| crystal | space group | method | result |
|---|---|---|---|
| Nb₂NiSe₂S₄ | C2/m, no. 12 | r2SCAN+rVV10 | elastic stiffness constant C11 39.0 GPa; elastic stiffness constant C12 13.7 GPa; elastic stiffness constant C13 21.7 GPa; elastic stiffness constant C22 168 GPa; elastic stiffness constant C23 26.8 GPa; elastic stiffness constant C33 160 GPa |
| Rb₂VBr₂Cl₄ | I4/mmm, no. 139 | r2SCAN+U+rVV10 | elastic stiffness constant C11 34.1 GPa; elastic stiffness constant C12 7.4 GPa; elastic stiffness constant C13 13.7 GPa; elastic stiffness constant C33 26.2 GPa; elastic stiffness constant C44 12.5 GPa; elastic stiffness constant C66 2.5 GPa |